First-principles data

## CoNiSi4 in P4/mmm, (101) surface, no spin
DFT (r2SCAN) results
E_vac − EF: 5.00 eV

## B19 MoPt (101), Mo termination above Pt
DFT (r2SCAN) results
E_vac − EF: 4.38 eV

## AsCeORu (100) in P4/nmm, 12.2-Å-thick slab
DFT (PBEsol) results
E_vac − EF: 3.74 eV

## AlAuTa2 (101) in I4/mmm, Au termination above Ta
DFT (r2SCAN) results
E_vac − EF: 4.61 eV

## Ba2SbSe5Te (001) in Cmc21, half a layer of Se termination above Se and Sb
r2SCAN+rVV10 results
E_vac − EF: 5.50 eV

## AlOTi3 (010) in Cmcm, half a layer of O termination above Ti
DFT (r2SCAN) results
E_vac − EF: 3.59 eV

## Al2MgTe4 (001) in I-4, half a layer of Al termination above 2 Te
r2SCAN+rVV10 results
E_vac − EF: 5.17 eV

## Cu4Si4Y3 (001) in Immm, Y termination above 2 Cu
DFT (r2SCAN) results
E_vac − EF: 2.62 eV

## CoAl3 in P63/mmc, (10-10) surface, no spin
DFT (r2SCAN) results
E_vac − EF: 3.84 eV

## ordered W0.5Mo0.5Si2 (101) in P4/mmm
DFT (r2SCAN) results
E_vac − EF: 5.10 eV

## La2O2Zn (001) in I4/mmm
DFT (r2SCAN) results
E_vac − EF: 3.34 eV

## Ba3GaInSn2 (101) in Imm2, Ba termination above Sn, Ba, Sn, Ba and Ga
DFT (r2SCAN) results
E_vac − EF: 2.31 eV

## Ag4Mg5Pd, (101) slab, t_film ≈ 13 Å, surface ∥ parent {510}_cubic, outermost Ag → Li
DFT (r2SCAN) results
E_vac − EF: 3.27 eV

## ScTe4Zr3 (10-14) in P-3m1
r2SCAN+rVV10 results
E_vac − EF: 3.62 eV

## Al16Pt7Ti6 (110) in Fm-3m, Ti2Pt3Al8 termination above Ti2Al2
DFT (r2SCAN) results
E_vac − EF: 4.54 eV

## Sr3GeN3 in R-3, (01-12) surface, ending in Sr over N
DFT (r2SCAN) results
E_vac − EF: 2.39 eV

## GaNi3Te2, 2D form, bilayer, one layer rotated by 180°, Te directly above Ga
rMS-RPBEl results
E_vac − EF: 4.17 eV

## GePt4Y (001) in Pmma, 6.8-Å-thick slab
hybrid DFT (HSE06) results
E_vac − EF: 3.55 eV

## Ga2La3Sn3 (001) in Cmcm, half a layer of Ga termination above 2 La
DFT (r2SCAN) results
E_vac − EF: 2.91 eV

## B2CCo2Pr (001) in I4/mmm, PrC termination above B
DFT (r2SCAN) results
E_vac − EF: 2.51 eV

## As4SY5 (010) in Immm
DFT (r2SCAN) results
E_vac − EF: 3.28 eV

## Fe2NiTe2, 2D form
DFT (PBEsol) results
E_vac − EF: 4.18 eV

## CaInLaZn (110) in F-43m, 5.3-Å-thick slab
r2SCAN+SOC results
E_vac − EF: 3.02 eV

## MoWZr (101) in Imma, W2Mo termination above Zr
DFT (r2SCAN) results
E_vac − EF: 4.76 eV

## InScYZn (110) in F-43m, 5.0-Å-thick slab
DFT (r2SCAN) results
E_vac − EF: 3.49 eV

## ErIrSn (11-21) in P-62m, 2 Ir termination above 2 Er
DFT (r2SCAN) results
E_vac − EF: 3.95 eV

## N4NbZr4 (100) in I4/m, 14.1-Å-thick slab
vdW-DF3-opt1 results
E_vac − EF: 2.85 eV

## zirconium digermanide (ZrGe2) in Cmcm, (021) slab
DFT (PBEsol) results
E_vac − EF: 4.61 eV

## Ru3Sb2Zr2 (10-11) in R3m, half a layer of Sb termination above Ru, Zr, Ru, Sb and Ru
DFT (r2SCAN) results
E_vac − EF: 3.96 eV

## MoSiZr (100) in Pnma, Si termination above Mo
DFT (r2SCAN) results
E_vac − EF: 4.68 eV

## Zr5S2 in C2/c, (201) surface
r2SCAN+rVV10 results
E_vac − EF: 3.55 eV

## Ba5P9 (111) in Fdd2, Ba termination above BaP
r2SCAN+rVV10 results
E_vac − EF: 2.71 eV